DFT results

cubic Nb₂CaBaO₆ in Fm3̄m | r2SCAN | cell volume: 531.8 Å³ | number of formula units Z: 4 | volume per atom: 13.30 Å³
trigonal RuLi in P3̄m1 | r2SCAN | unit-cell volume: 180.0 Å³ | number of atoms in the cell: 12 | volume per atom: 15.00 Å³
rhombohedral NbTaNa₂O₆ in R3 | MACE-MPA-0+D3(BJ) (machine-learned potential) | cell volume (hexagonal axes): 363.1 Å³ | number of formula units Z: 3 | volume per atom: 12.10 Å³
CsRbIn2Br8 in I-4 | r2SCAN+rVV10 | volume of the conventional unit cell (24 atoms): 919.2 Å³
orthorhombic ordered Sn₀.₂₅Si₀.₂₅Ge₀.₅ in Pmm2 | r2SCAN | volume of the unit cell (4 atoms): 99.80 Å³
orthorhombic ZrSc₂O in Cmmm | BEEF-vdW | volume of the unit cell: 142.1 Å³ | number of atoms in the cell: 8 | volume per atom: 17.77 Å³
tetragonal GeSi₇ in I4̄2m | SevenNet-0 (machine-learned potential) | cell volume V: 332.1 Å³ | number of formula units Z: 2
cubic GaIn₃ in Pm3̄m | LDA | cell volume: 91.09 Å³ | number of formula units Z: 1